* C34H42N6NiS4 in P-1: r2SCAN+D3(BJ) conventional cell volume 874.3 Å³, number of atoms in the cell 87
* Y3In2GaN6 in P4mm: DFT-r2SCAN volume of the unit cell (12 atoms) 160.1 Å³, volume per atom 13.34 Å³